First-principles data

According to LC-ωPBE, rutile titanium dioxide ([110]–[001] shear strain: +5.4%) has a calculated smallest direct gap of 8.732 eV. As measured, unstrained TiO2 (rutile, P42/mnm) has a smallest direct gap of 3.2 eV.

At the rVV10 level, C12H8AgN5Te3 (C2) (remark: doubtful: the cell isn't fully relaxed) shows a calculated smallest direct gap of 0.370 eV.

At the HSE06 level, B3N2As (I-4m2) (ε_[001] = -1.2%, uniaxial) shows a calculated smallest direct gap of 2.018 eV.

At the HSE06 level, a (11-20) slab of MgCd2HgTe4 (R3m) (11.5 Å slab) shows a calculated smallest direct gap of 1.872 eV.

At the r2SCAN level, AgInAt4 (I-4) shows a calculated smallest direct gap of 1.671 eV.

At the HSE06 level, BaAg2SiO3Se (Cmm2) (biaxially strained by -1% in the (100) plane) shows a calculated smallest direct gap of 1.747 eV, a hole mass (harmonic mean over directions) of 1.184 m_e, an energy relative to the unstrained cell of 0.841 meV/atom and a mean in-plane stress, positive in tension of -0.752 GPa.

According to PBEsol+D3, AgBC4PN3 (R3m) (ε_[11-20] = -1.2%, uniaxial) has a calculated smallest direct gap of 4.005 eV.

At the DD-PBE0 level, Cs2GaScO4 (P2/m) shows a calculated smallest direct gap of 4.227 eV.